DFT results

## LaMg<sub>2</sub>GaO<sub>5</sub> (P-1, #2)
r²SCAN+rVV10 results
cell volume: 838.8 Å³
number of formula units Z: 8
volume per atom: 11.65 Å³

## CdBiS<sub>2</sub>Cl (Pnma, #62)
GGA-PBEsol results
unit cell volume (Z = 4): 464.7 Å³
volume per atom: 23.23 Å³

## Fe8Co16Sn7B (Fm-3m)
GGA-PBEsol results
unit cell volume: 1582 Å³
number of atoms in the cell: 128

## Rb2PdI4 (P4/mmm)
r²SCAN+rVV10 results
cell volume V (7 atoms): 307.7 Å³

## Ti6Ni5Ir (C2/m)
r2SCAN meta-GGA results
conventional cell volume (Z = 2): 327.6 Å³
volume per atom: 13.65 Å³

## Ag2BiGaS4 (Pmn21)
r2SCAN meta-GGA results
volume of the conventional unit cell: 384.2 Å³
number of atoms in the cell: 16

## Hf<sub>3</sub>ZrO<sub>8</sub> (I-42m, #121)
SevenNet-0 (machine-learned potential) results
volume of the unit cell: 273.5 Å³
number of formula units Z: 2

## Hf2P3I3 (Pm)
r²SCAN+D3(BJ) results
unit cell volume (Z = 1): 213.5 Å³

## Al<sub>6</sub>P<sub>3</sub>SbAs<sub>2</sub> (Pm, #6)
GGA-PBE results
cell volume V: 277.4 Å³
number of atoms in the cell: 12

## Ni<sub>2</sub>GaSb (P-6m2, #187)
r²SCAN+rVV10 results
volume of the unit cell (4 atoms): 61.32 Å³

## C-type Lu<sub>2</sub>Si<sub>2</sub>O<sub>7</sub>
SevenNet-l3i5 (machine-learned potential) results
unit cell volume: 279.4 Å³
number of formula units Z: 2

## HfAuAl (F-43m)
r2SCAN meta-GGA results
volume of the unit cell: 244.1 Å³
number of formula units Z: 4

## ordered SnS<sub>0.5</sub>Se<sub>0.5</sub> (Pmc2<sub>1</sub>, #26)
rev-vdW-DF2 results
volume of the unit cell (8 atoms): 209.0 Å³

## KSb<sub>2</sub> (C2/m, #12)
r²SCAN+rVV10 results
unit cell volume (12 atoms): 420.6 Å³
volume per atom: 35.05 Å³

## ordered Ga<sub>0.5</sub>Al<sub>0.5</sub>P (P-4m2, #115)
GGA-PBEsol results
volume of the unit cell: 82.25 Å³
number of atoms in the cell: 4

## MnFe<sub>2</sub>Pd<sub>3</sub> (P4/mmm, #123)
GGA-PBE results
unit cell volume (Z = 1): 85.33 Å³
volume per atom: 14.22 Å³

## SrCaSn<sub>2</sub>O<sub>6</sub> (P4/mmm, #123)
GGA-PBE results
unit cell volume: 136.7 Å³
number of formula units Z: 1
volume per atom: 13.67 Å³

## Ag<sub>2</sub>InO<sub>4</sub> (I4<sub>1</sub>/a, #88)
HSE06 hybrid DFT results
volume of the conventional unit cell (Z = 4): 336.4 Å³

## CoPtSi<sub>2</sub> (Pmc2<sub>1</sub>, #26)
GGA-PBEsol results
volume of the conventional unit cell: 104.4 Å³
number of atoms in the cell: 8
volume per atom: 13.05 Å³

## ordered Ga<sub>0.5</sub>Al<sub>0.5</sub>N (P3m1, #156)
PET-OMat-S (machine-learned potential) results
conventional cell volume: 44.74 Å³
number of atoms in the cell: 4

## PrSCl (P4/nmm, #129)
GGA-PBEsol results
cell volume V (6 atoms): 129.5 Å³
volume per atom: 21.58 Å³

## Ga<sub>5</sub>AlN<sub>6</sub> (P3m1, #156)
GGA-PBEsol results
unit cell volume (12 atoms): 134.7 Å³
volume per atom: 11.22 Å³

## AlIn<sub>2</sub>Ga<sub>3</sub>N<sub>6</sub> (C2/m, #12)
GGA-PBE results
unit cell volume: 256.3 Å³
number of formula units Z: 2

## HfIr<sub>5</sub>Al<sub>4</sub> (P4/mmm, #123)
GGA-PBEsol results
cell volume (10 atoms): 140.7 Å³